Simulation summary

At the GGA-PBEsol level, triclinic AlBeInSe3Te in P1 (under an applied pressure of 1.5 GPa) shows a lowest optical-branch frequency at the BZ center (negative for an imaginary mode) of 65.26 cm⁻¹.

According to HSE06+D3(BJ), tetradymite-type Bi2Te2Se in R-3m has a lowest optical-branch frequency at the BZ center (negative for an imaginary mode) of 42.18 cm⁻¹.

At the GGA-PBEsol level, tetragonal Ag2CdSe4Si in I-42m (+0.5% axial strain in the [001] direction) shows a lowest optical-branch frequency at the BZ center (negative for an imaginary mode) of 26.91 cm⁻¹.

At the PET-OMat-S (machine-learned potential) level, spinel CdIn2O4 in Fd-3m (+1% uniaxial strain along [001], other dimensions held) shows a lowest optical-branch frequency at the BZ center (negative for an imaginary mode) of 81.45 cm⁻¹.

According to GGA-PBEsol, rhombohedral GePb3Si6 in R3m (same cell size and shape as Sn3GeSi6) has a lowest optical-branch frequency at the BZ center (negative for an imaginary mode) of 24.01 cm⁻¹.

At the GGA-PBEsol level, rhombohedral Cu3Mg2Sb in R-3m shows a lowest optical-branch frequency at the BZ center (negative for an imaginary mode) of 55.06 cm⁻¹.

At the GGA-PBEsol level, MgSe2 in R-3m (+1.2% biaxial strain in the (0001) plane) shows a lowest optical-branch frequency at the BZ center (negative for an imaginary mode) of 82.02 cm⁻¹.

At the GGA-PBEsol level, cubic zinc hexafluorotitanate in Fm-3m shows a lowest optical-branch frequency at the BZ center (negative for an imaginary mode) of -30.43 cm⁻¹.